Computed values

1. tetragonal SrPdN [P4_2/mmc]: rev-vdW-DF2 formation energy per atom -0.6 eV/atom
2. CdHgS2 [R3m]: DFT (PBEsol) elastic stiffness coefficient c44 14.11 GPa, Poisson's ratio from the Hill-averaged bulk and shear moduli 0.377, aggregate compressional wave velocity V_P 3.642 km s⁻¹, polycrystalline transverse sound velocity 1.621 km s⁻¹, Debye temperature Θ_D from the average sound velocity 185.9 K